DFT results

PtAg2Cu (No. 65) | DFT-LDA | unit-cell volume: 116.7 Å³ | number of atoms in the cell: 8
Al7P6Sb (No. 8) | GFN1-xTB (tight binding) | unit cell volume: 610.7 Å³ | number of formula units Z: 2
CsRbTeCl2F4 (P-1) | r²SCAN | unit cell volume (Z = 2): 465.8 Å³ | volume per atom: 25.88 Å³
tetragonal YC2 (No. 139) | rev-vdW-DF2 | cell volume: 82.44 Å³ | number of atoms in the cell: 6 | volume per atom: 13.74 Å³
CuRh2Al (No. 225) | GGA-PBEsol | volume of the unit cell: 205.6 Å³ | number of atoms in the cell: 16
GeTaCSn (Pmm2) | optB88-vdW | unit-cell volume (4 atoms): 81.62 Å³
Sr3PtPb (No. 62) | r²SCAN | volume of the conventional unit cell (Z = 4): 736.2 Å³ | volume per atom: 36.81 Å³
TiSi (No. 65) | revPBE | cell volume (4 atoms): 59.48 Å³ | volume per atom: 14.87 Å³
Mg3Si2 (P4/mbm) | r²SCAN | cell volume (Z = 2): 189.6 Å³
TiPdP (No. 189) | GGA-PBEsol | unit-cell volume (Z = 3): 126.3 Å³
Ba3CoC4 (No. 12) | HSEsol | volume of the unit cell: 320.2 Å³ | number of atoms in the cell: 16 | volume per atom: 20.01 Å³
HfZrN (No. 65) | r²SCAN | unit-cell volume (12 atoms): 189.0 Å³ | volume per atom: 15.75 Å³
Hg5S4Se (No. 139) | AM05 | unit cell volume: 420.9 Å³ | number of formula units Z: 2
LiScCl2 (No. 194) | r2SCAN+rVV10 | unit cell volume: 137.1 Å³ | number of atoms in the cell: 8 | volume per atom: 17.14 Å³
Nb6AgAu3 (No. 38) | HSE | volume of the unit cell: 350.8 Å³ | number of atoms in the cell: 20
HgMg3SeTe3 (P3m1) | PET-OMat-S (machine-learned potential) | unit cell volume: 264.9 Å³ | number of formula units Z: 1 | volume per atom: 33.11 Å³